{"compound": "RbZn(SO4)Cl", "space_group": "P21/c", "method": "r²SCAN", "unit cell volume [Å³]": 585.0, "number of atoms in the cell": 32}
{"compound": "In5NP3As", "space_group": "Imm2, No. 44", "method": "r²SCAN+D3(BJ)", "unit cell volume [Å³]": 470.7, "number of formula units Z": 2}